First-principles data

compound	space group	functional	remark	result
KLaMnTe3	Cmcm	r2SCAN+rVV10	-	magnitude of the Mn spin magnetic moment with spin-orbit coupling 4.28 Bohr magnetons
Mn2GeI6	P-31m	TASK	doubtful	average electron effective mass 2.43 m_0